Q: What does r2SCAN+rVV10 shifted to the HSE06 gap give for monoclinic Rb$_2$HoTmSe$_4$ [P2/m]?
A: The zero-frequency electronic refractive index is 2.27, the ion-clamped dielectric constant is 5.14, the refractive index n (λ = 589 nm) is 2.41, the zero-frequency electronic birefringence Δn(0) is 0.100, the Δn at 589 nm is 0.138 and the direct optical absorption onset E$_{onset}$ at 1 μm⁻¹ is 3.55 eV.

Task: estimate the r2SCAN+rVV10 shifted to the HSE06 gap result for VO(PO4) [P4/n].
Answer: zero-frequency electronic refractive index 2.09, ion-clamped dielectric constant 4.35, refractive index n (λ = 589 nm) 2.17, zero-frequency electronic birefringence Δn(0) 0.044, Δn at 589 nm 0.015 and Abbe no. 16

Q: What does r2SCAN+rVV10 shifted to the HSE06 gap give for rhombohedral CsLi$_2$BiI$_6$ [R$\bar{3}$]?
A: The zero-frequency electronic refractive index is 2.07, the ion-clamped dielectric constant is 4.27, the refractive index n (λ = 589 nm) is 2.20, the zero-frequency electronic birefringence Δn(0) is 0.059, the Δn at 589 nm is 0.086 and the Abbe no. is 10.

Q: What does r2SCAN+rVV10 shifted to the HSE06 gap give for orthorhombic UGeTe$_4$ [Cmc2$_1$]?
A: The zero-frequency electronic refractive index is 3.37, the ion-clamped dielectric constant is 11.4, the refractive index n (λ = 589 nm) is 4.07, the zero-frequency electronic birefringence Δn(0) is 0.374, the Δn at 589 nm is 0.885 and the direct optical absorption onset E$_{onset}$ at 1 μm⁻¹ is 1.31 eV.

Q: What does r2SCAN+rVV10 shifted to the HSE06 gap give for CsSmMgCl6 [P312]?
A: The zero-frequency electronic refractive index is 1.62, the ion-clamped dielectric constant is 2.63, the refractive index n (λ = 589 nm) is 1.64, the zero-frequency electronic birefringence Δn(0) is 0.011, the Δn at 589 nm is 0.012 and the Abbe no. is 43.

Q: What does r2SCAN+rVV10 shifted to the HSE06 gap give for Rb3MgGe2Br9 [P-3m1]?
A: The zero-frequency electronic refractive index is 2.13, the ion-clamped dielectric constant is 4.55, the refractive index n (λ = 589 nm) is 2.32, the zero-frequency electronic birefringence Δn(0) is 0.002, the Δn at 589 nm is 0.010 and the direct optical absorption onset E$_{onset}$ at 1 μm⁻¹ is 2.60 eV.

Task: estimate the r2SCAN shifted to the HSE06 gap result for Cu2ZrSn2S5 [C2/m].
Answer: zero-frequency electronic refractive index 3.50, ion-clamped dielectric constant 12.2, refractive index n (λ = 589 nm) 4.65, zero-frequency electronic birefringence Δn(0) 0.474, Δn at 589 nm 1.265 and direct optical absorption onset E$_{onset}$ at 1 μm⁻¹ 1.58 eV

Task: estimate the r2SCAN shifted to the HSE06 gap result for monoclinic SrHf(AsO$_4$)$_2$ [C2/m].
Answer: zero-frequency electronic refractive index 1.73, ion-clamped dielectric constant 2.99, refractive index n (λ = 589 nm) 1.75, zero-frequency electronic birefringence Δn(0) 0.044, Δn at 589 nm 0.045 and Abbe no. 53

Task: estimate the r2SCAN+U+rVV10 shifted to the HSE06 gap result for trigonal Ti$_3$SBr$_6$Cl [P3m1].
Answer: zero-frequency electronic refractive index 2.18, ion-clamped dielectric constant 4.76, refractive index n (λ = 589 nm) 2.34, zero-frequency electronic birefringence Δn(0) 0.154, Δn at 589 nm 0.271 and direct optical absorption onset E$_{onset}$ at 1 μm⁻¹ 2.37 eV

Task: estimate the r2SCAN+rVV10 shifted to the HSE06 gap result for monoclinic NH$_4$ZrF$_5$·H$_2$O [P2$_1$/c].
Answer: zero-frequency electronic refractive index 1.50, ion-clamped dielectric constant 2.24, refractive index n (λ = 589 nm) 1.51, zero-frequency electronic birefringence Δn(0) 0.037, Δn at 589 nm 0.038 and Abbe no. 83

Task: estimate the r2SCAN+rVV10 shifted to the HSE06 gap result for hexagonal K$_6$MnS$_4$ [P6$_3$mc].
Answer: zero-frequency electronic refractive index 1.86, ion-clamped dielectric constant 3.47, refractive index n (λ = 589 nm) 1.95, zero-frequency electronic birefringence Δn(0) 0.013, Δn at 589 nm 0.024 and Abbe no. 11

Q: What does r2SCAN+rVV10 shifted to the HSE06 gap give for triclinic C$_{11}$H$_{10}$Cl$_2$CuIN$_2$S$_2$ [P$\bar{1}$]?
A: The zero-frequency electronic refractive index is 1.86, the ion-clamped dielectric constant is 3.48, the refractive index n (λ = 589 nm) is 1.94, the zero-frequency electronic birefringence Δn(0) is 0.157, the Δn at 589 nm is 0.173 and the Abbe no. is 11.

Task: estimate the r2SCAN+rVV10 shifted to the HSE06 gap result for C14H11CrNO2 [P-1].
Answer: zero-frequency electronic refractive index 1.98, ion-clamped dielectric constant 3.91, refractive index n (λ = 589 nm) 2.12, zero-frequency electronic birefringence Δn(0) 0.263, Δn at 589 nm 0.373 and Abbe no. 5.5

Q: What does r2SCAN shifted to the HSE06 gap give for TiGeO4 [Cmmm]?
A: The zero-frequency electronic refractive index is 2.20, the ion-clamped dielectric constant is 4.84, the refractive index n (λ = 589 nm) is 2.27, the zero-frequency electronic birefringence Δn(0) is 0.158, the Δn at 589 nm is 0.169 and the Abbe no. is 22.

Task: estimate the r2SCAN+U shifted to the HSE06 gap result for triclinic Li$_2$GaVO$_4$ [P$\bar{1}$].
Answer: zero-frequency electronic refractive index 1.94, ion-clamped dielectric constant 3.75, refractive index n (λ = 589 nm) 1.99, zero-frequency electronic birefringence Δn(0) 0.189, Δn at 589 nm 0.247 and Abbe no. 20

Task: estimate the r2SCAN shifted to the HSE06 gap result for Sm(OH)2F [P21/m].
Answer: zero-frequency electronic refractive index 1.67, ion-clamped dielectric constant 2.80, refractive index n (λ = 589 nm) 1.69, zero-frequency electronic birefringence Δn(0) 0.009, Δn at 589 nm 0.011 and Abbe no. 68

Q: What does r2SCAN shifted to the HSE06 gap+SOC give for Rb2SrPuO6 [Fm-3m]?
A: The zero-frequency electronic refractive index is 1.99, the ion-clamped dielectric constant is 3.96, the refractive index n (λ = 589 nm) is 2.13, the direct optical absorption onset E$_{onset}$ at 1 μm⁻¹ is 2.24 eV, the theoretical absorption edge offset above E$_g$ is 0.01 eV and the direct optical absorption onset E$_{onset}$ at 10 μm⁻¹ is 3.95 eV.

Q: What does r2SCAN shifted to the HSE06 gap give for tetragonal Cu$_4$SiP$_8$ [I4$_1$/a]?
A: The zero-frequency electronic refractive index is 3.60, the ion-clamped dielectric constant is 12.9, the refractive index n (λ = 589 nm) is 4.41, the zero-frequency electronic birefringence Δn(0) is 0.089, the Δn at 589 nm is 0.003 and the direct optical absorption onset E$_{onset}$ at 1 μm⁻¹ is 2.13 eV.

Q: What does r2SCAN+rVV10 shifted to the HSE06 gap give for monoclinic FrAg$_2$CuSe$_2$ [C2/m]?
A: The zero-frequency electronic refractive index is 2.25, the ion-clamped dielectric constant is 5.04, the refractive index n (λ = 589 nm) is 2.42, the zero-frequency electronic birefringence Δn(0) is 0.116, the Δn at 589 nm is 0.221 and the Abbe no. is 7.8.

Task: estimate the r2SCAN shifted to the HSE06 gap result for monoclinic Rb$_3$InO$_3$ [C2/m].
Answer: zero-frequency electronic refractive index 1.73, ion-clamped dielectric constant 3.01, refractive index n (λ = 589 nm) 1.78, zero-frequency electronic birefringence Δn(0) 0.055, Δn at 589 nm 0.065 and Abbe no. 21

Task: estimate the r2SCAN+rVV10 shifted to the HSE06 gap result for rhombohedral PbHgS$_2$ [R$\bar{3}$m].
Answer: zero-frequency electronic refractive index 2.55, ion-clamped dielectric constant 6.52, refractive index n (λ = 589 nm) 2.83, zero-frequency electronic birefringence Δn(0) 0.497, Δn at 589 nm 0.629 and direct optical absorption onset E$_{onset}$ at 1 μm⁻¹ 2.72 eV

Task: estimate the r2SCAN shifted to the HSE06 gap result for trigonal RbInHfF$_6$ [P$\bar{3}$1c].
Answer: zero-frequency electronic refractive index 1.66, ion-clamped dielectric constant 2.77, refractive index n (λ = 589 nm) 1.72, zero-frequency electronic birefringence Δn(0) 0.146, Δn at 589 nm 0.243 and Abbe no. 12

Task: estimate the r2SCAN+rVV10 shifted to the HSE06 gap result for rhombohedral K$_2$CdZnCl$_6$ [R$\bar{3}$].
Answer: zero-frequency electronic refractive index 1.78, ion-clamped dielectric constant 3.17, refractive index n (λ = 589 nm) 1.81, zero-frequency electronic birefringence Δn(0) 0.012, Δn at 589 nm 0.012 and Abbe no. 32

Task: estimate the r2SCAN+U shifted to the HSE06 gap result for FeInNpO6 [P42nm].
Answer: zero-frequency electronic refractive index 2.28, ion-clamped dielectric constant 5.21, refractive index n (λ = 589 nm) 2.40, zero-frequency electronic birefringence Δn(0) 0.112, Δn at 589 nm 0.118 and Abbe no. 14